DFT results

DFT-PBEsol gives the Ti-Nb-Mo compound TiNb2Mo3 (space group #123) a volume of the unit cell (6 atoms) of 95.79 Å³.

EAM (force field) predicts that the Ni-Cu compound NiCu5 (space group #12) has a volume of the unit cell (Z = 2) of 140.2 Å³.

OFR2 predicts that the Zr-Ag-In compound ZrAg2In4 (space group #123) has a volume of the unit cell (Z = 1) of 150.5 Å³.

DFT-r2SCAN predicts that Fr2MoOI5 (space group I4mm) (remark: not the ground state) has a volume of the unit cell of 798.1 Å³ and a number of formula units Z of 2.